{"compound": "orthorhombic Ag₂CuF₅", "space_group": "Pbam, No. 55", "method": "r2SCAN+U", "calculated energy gap Eg in the insulating spin channel [eV]": 2.96}
{"compound": "trigonal Cl₇IPu₃", "space_group": "P3m1, No. 156", "method": "r2SCAN+rVV10", "calculated energy gap Eg in the insulating spin channel [eV]": 5.40}